Simulation summary

Q: What does r2SCAN meta-GGA give for ordered Ga0.5Al0.5N in Cm, No. 8?
A: The shortest center-to-vertex distance in the N coordination polyhedron is 1.883 angstrom and the longest N–neighbour distance in the first coordination sphere is 1.953 angstrom.